First-principles data

Formula & Space group & Method & Cell volume V (Z = 1) [Å³] \\
\hline
Ni2Cu & P-3m1 & DFT-r2SCAN & 32.37 \\